Compound & Symmetry & Theory & Result \\
\hline
Hf11N12 (hafnium nitride) & P-1 & PBEsol & unit cell volume (Z = 1) 270.5 Å³; volume per atom 11.76 Å³ \\
Ti2FeCo & P4/mmm & EAM (force field) & unit cell volume (Z = 1) 56.44 Å³; volume per atom 14.11 Å³ \\
I1 K1 Pt1 S6 & P312 & MACE-MPA-0 (machine-learned potential) & unit cell volume 270.0 Å³; number of atoms in the cell 9 \\
Na4MnO4 (sodium manganese oxide) & P-1 & r2SCAN+U & unit cell volume (18 atoms) 239.0 Å³; volume per atom 13.28 Å³ \\
Al2 N1 O3 Sc1 & R3m & r2SCAN & unit cell volume (hexagonal axes) 217.8 Å³; number of formula units Z 3 \\
Na6 O1 S8 Si3 & P21/c & PBEsol & unit cell volume 1568 Å³; number of atoms in the cell 72; volume per atom 21.78 Å³ \\
La4Zr3O12 (lanthanum zirconium oxide) & R-3 & MACE-MPA-0 (machine-learned potential) & unit cell volume (hexagonal axes) 804.2 Å³; number of formula units Z 3 \\
YIr3B (yttrium iridium boride) & Cm & PBEsol & unit cell volume (60 atoms) 892.8 Å³; volume per atom 14.88 Å³ \\
CoOs3Al4 & Im-3m & PET-OMAD-S (machine-learned potential) & unit cell volume 207.7 Å³; number of atoms in the cell 16; volume per atom 12.98 Å³ \\
HgZnSe2 & P3m1 & PET-MAD-S 1.6 (machine-learned potential) & unit cell volume 521.9 Å³; number of atoms in the cell 20 \\
rock-salt lanthanum nitride & Fm-3m & HSE06 & unit cell volume (Z = 4) 147.9 Å³ \\
Zn2In2S5 (zinc indium sulfide) & R3m & optB88-vdW & unit cell volume (hexagonal axes, Z = 3) 608.9 Å³ \\
In3Ga2P4Sb & Cm & PBEsol & unit cell volume 495.5 Å³; number of formula units Z 2; volume per atom 24.77 Å³ \\
Hg7 S4 Se3 & R3m & PET-MAD-S 1.6+D3(BJ) (machine-learned potential) & unit cell volume (hexagonal axes) 1143 Å³; number of formula units Z 3 \\
titanium orthosilicate & F-43m & r2SCAN & unit cell volume (Z = 4) 492.5 Å³ \\
Ca6 F1 O5 & C2/m & PBEsol & unit cell volume 326.6 Å³; number of atoms in the cell 24 \\